We ran DFT (r2SCAN) on La₂Pt₃ [#71] and found that its bare plasma frequency ωpl is 4.24 eV, its Fermi-surface rms average of vF is 5.47 ×10⁵ m/s, its ρλ is 16.0 ×10⁻¹⁶ Ω m², its ωp,min is 3.57 eV, its maximum Drude plasma frequency is 4.73 eV and its resistivity scaling figure of merit ρλ for the best axis is 13.0 ×10⁻¹⁶ Ω m².
When WIr₂ [#63] is calculated with DFT (r2SCAN), the bare plasma frequency ωpl is 5.41 eV, the Fermi-surface rms average of vF is 5.37 ×10⁵ m/s, the ρλ is 9.73 ×10⁻¹⁶ Ω m², the ωp,min is 4.95 eV, the maximum Drude plasma frequency is 6.04 eV and the resistivity scaling figure of merit ρλ for the best axis is 7.80 ×10⁻¹⁶ Ω m².
When La2Mg4RuPd [Amm2] is calculated with DFT (r2SCAN), the bare plasma frequency ωpl is 2.81 eV, the Fermi-surface rms average of vF is 3.39 ×10⁵ m/s, the ρλ is 23.7 ×10⁻¹⁶ Ω m², the ωp,min is 1.80 eV, the maximum Drude plasma frequency is 3.64 eV and the resistivity scaling figure of merit ρλ for the best axis is 13.9 ×10⁻¹⁶ Ω m².
We ran DFT (r2SCAN) on TiV₂Al₃ [#65] and found that its bare plasma frequency ωpl is 3.12 eV, its Fermi-surface rms average of vF is 3.38 ×10⁵ m/s, its ρλ is 18.6 ×10⁻¹⁶ Ω m², its ωp,min is 2.13 eV, its maximum Drude plasma frequency is 3.93 eV and its resistivity scaling figure of merit ρλ for the best axis is 12.7 ×10⁻¹⁶ Ω m².
When tetragonal Heusler Rh₂FeSn is calculated with DFT (r2SCAN), the bare plasma frequency ωpl is 5.14 eV, the Fermi-surface rms average of vF is 7.65 ×10⁵ m/s, the ρλ is 15.9 ×10⁻¹⁶ Ω m², the ωp,min is 4.25 eV, the maximum Drude plasma frequency is 6.58 eV and the resistivity scaling figure of merit ρλ for the best axis is 9.79 ×10⁻¹⁶ Ω m².
When Sc₃Pd₂Pt [#164] is calculated with DFT (r2SCAN), the bare plasma frequency ωpl is 5.37 eV, the Fermi-surface rms average of vF is 5.76 ×10⁵ m/s, the ρλ is 10.2 ×10⁻¹⁶ Ω m², the ωp,min is 5.27 eV, the maximum Drude plasma frequency is 5.42 eV and the resistivity scaling figure of merit ρλ for the best axis is 10.0 ×10⁻¹⁶ Ω m².
When CaBe13 [Fm-3c] is calculated with DFT (r2SCAN), the bare plasma frequency ωpl is 3.05 eV, the Fermi-surface rms average of vF is 5.70 ×10⁵ m/s and the ρλ is 31.3 ×10⁻¹⁶ Ω m².
When La₂NiCu₃Si₄ [#115] is calculated with DFT (r2SCAN), the bare plasma frequency ωpl is 4.82 eV, the Fermi-surface rms average of vF is 6.42 ×10⁵ m/s, the ρλ is 13.8 ×10⁻¹⁶ Ω m², the ωp,min is 4.76 eV, the maximum Drude plasma frequency is 4.95 eV and the resistivity scaling figure of merit ρλ for the best axis is 13.5 ×10⁻¹⁶ Ω m².